Computed values

At the HSE level, Nb2SnC MAX phase shows a unit-cell volume (Z = 2) of 125.0 Å³.
At the SevenNet-0 (machine-learned potential) level, ordered CaPd2Si0.5Ge0.5Bi (space group #38) shows a unit-cell volume (20 atoms) of 444.5 Å³.
At the r²SCAN level, Nb2VPd12 (space group I4/m) shows a unit-cell volume of 450.9 Å³ and a number of atoms in the cell of 30.
According to r²SCAN-L, Ir4 Nb1 Pt1 (space group #216) has a unit-cell volume (Z = 4) of 385.1 Å³.
According to r²SCAN, Al3 B4 Hf1 Mg4 (space group #156) has a unit-cell volume of 176.0 Å³ and a number of atoms in the cell of 12.
At the vdW-DF-cx level, SiWO5 (space group I4mm) shows a unit-cell volume (14 atoms) of 209.6 Å³ and a volume per atom of 14.97 Å³.
At the r²SCAN level, Co1 N1 Pt1 (space group #166) shows a unit-cell volume (hexagonal axes, Z = 6) of 193.3 Å³.
According to GGA-PBEsol, Ag1 Hg1 I1 S1 (space group #51) (remark: doubtful: it relaxed to a cell whose proportions differ from the given one's by over 8%) has a unit-cell volume of 451.1 Å³, a number of formula units Z of 4 and a volume per atom of 28.19 Å³.